DFT results

We ran r2SCAN meta-GGA on tetragonal yttrium oxyfluoride and found that its thermal pressure coefficient along the a axis at room temperature is 5.2 MPa/K, its compressive thermal stress along b per unit temperature rise in a fixed cell at room temperature is 5.2 MPa/K and its thermal pressure slope ∂Pth/∂T along c at room temperature is 5.0 MPa/K.